First-principles data

Task: estimate the r²SCAN+rVV10 with HSE06 band edges result for the interface between Pt3Sn(111) and Zr-terminated SrZrO3(010).
Answer: Schottky barrier to the conduction band 2.66 eV

Q: What does DFT-PBEsol give for PbTiF6 (Fm-3m) (-1.5% uniaxial strain along [001])?
A: The lowest Γ-point phonon frequency excluding acoustic modes (imaginary reported as negative) is -44.59 cm^-1, the mean high-frequency relative permittivity is 2.536, the long-wavelength index of refraction (isotropic average) is 1.592 and the birefringence Δn (n_e − n_o) is 0.001.

Task: estimate the r²SCAN+rVV10 with HSE06 band edges result for a cubic KZnF3(100)/cubic GaAs(100) stack, lattice match 2.
Answer: valence band offset ΔE_v (positive if lower in GaAs) -3.33 eV and conduction band offset ΔE_c (positive if lower in GaAs) 1.74 eV

Task: estimate the r²SCAN+U+rVV10 result for SnTiInCl6 (C2).
Answer: magnetization M 0.1 μB/atom